First-principles data

Nb2CSi (R-3m) by LAK => unit cell volume (hexagonal axes, Z = 3) 175.9 Å³
AlPO4 (C2221) by r²SCAN+D4 => unit cell volume 333.1 Å³, number of atoms in the cell 24
Fe7Co (Fm-3m) by HSE12s => unit cell volume (32 atoms) 428.2 Å³, volume per atom 13.38 Å³
Pb4Sn2P2O13 (Imm2) by MACE-MPA-0 (machine-learned potential) => unit cell volume (Z = 2) 543.5 Å³, volume per atom 12.94 Å³
Ni3BiN (I-4m2) by r²SCAN+rVV10 => unit cell volume (20 atoms) 308.8 Å³
InHBr2 (I4/mcm) by MACE-MPA-0 (machine-learned potential) => unit cell volume 469.6 Å³, number of atoms in the cell 16
Y2Co2In (Cmmm) by r²SCAN => unit cell volume (Z = 2) 210.5 Å³
MgV2O5 (Cmcm) by HSE => unit cell volume 403.2 Å³, number of formula units Z 4
InAl2As3 (Pmn21) by PET-OMAD-S (machine-learned potential) => unit cell volume (12 atoms) 294.4 Å³
MgBe2N2 (P-3m1) by r²SCAN+D4 => unit cell volume 37.50 Å³, number of atoms in the cell 5
CoRuO4 (Pnc2) by r²SCAN+U => unit cell volume (12 atoms) 122.0 Å³
delafossite silver chromite by GGA-PBE (remark: not the ground state) => unit cell volume (hexagonal axes) 147.6 Å³, number of atoms in the cell 12